PBEsol run on W-Rh compound WRh2 (Immm, #71) finished: ΔHf = -0.2 eV atom⁻¹
PET-OMat-S (machine-learned potential) run on SrCa2LaRu (P4/mmm) finished: ΔHf = 0.0 eV atom⁻¹
r2SCAN run on ordered Cs0.2Rb0.8F (C2/m, #12) finished: ΔHf = -2.9 eV atom⁻¹
HSE06 run on Ag2MgSiO4 (I-4, #82) finished: ΔHf = -1.8 eV atom⁻¹
r2SCAN+rVV10 run on RbAuGeS3 (C2/m, #12) finished: ΔHf = -0.7 eV atom⁻¹
r2SCAN+rVV10 run on Tl2BrF3 (C2/m) finished: ΔHf = -1.7 eV atom⁻¹
HSE06+D3 run on Pb2Bi2SnTe2Se2S2 (R-3m, #166) finished: ΔHf = -0.4 eV atom⁻¹
PBEsol run on ordered NbSe0.5S0.5 (Pmm2, #25), superlattice with a 1 + 1 repeat finished: ΔHf = -0.9 eV atom⁻¹
r2SCAN+U+rVV10 run on ordered VI0.5Br1.5 (C2/m, #12) finished: ΔHf = -1.1 eV atom⁻¹
optB88-vdW run on NaCl-type lanthanum nitride finished: ΔHf = -1.5 eV atom⁻¹; vs observed: formation enthalpy = -1.56 eV/atom (NaCl type)
HSE06 run on SiCO4 (P1, #1) (remark: doubtful: it includes the strain energy of another functional's geometry) finished: ΔHf = -1.9 eV atom⁻¹
r2SCAN+rVV10 run on Mo2PtNi (P4/mmm) finished: ΔHf = -0.1 eV atom⁻¹
OFR2 run on L10 iron palladium (P4/mmm, #123) finished: ΔHf = 0.0 eV atom⁻¹
r2SCAN run on Sr4MgSi2N6 (Fddd, #70) finished: ΔHf = -1.2 eV atom⁻¹
optB88-vdW run on CaAuZn2Ge (calcium gold zinc germanide) (I4mm, #107) finished: ΔHf = -0.5 eV atom⁻¹
HSE06 run on Ca-Ta-Ir compound CaTaIr (P4/nmm, #129) (remark: doubtful: it includes the strain energy of another functional's geometry) finished: ΔHf = -0.5 eV atom⁻¹